Calculated properties

## GaIn$_5$Mg (#123)
DFT (r2SCAN) results
remark: metallic, and in good metals electrons carry most of the heat
B/G: 6.34
longitudinal sound velocity v$_L$: 2.87 km s⁻¹
shear sound velocity: 1.04 km s⁻¹
average sound velocity: 1.18 km s⁻¹
Debye temperature (Θ$_D$): 120 K
theoretical minimum κ$_L$: 0.32 W m-1 K-1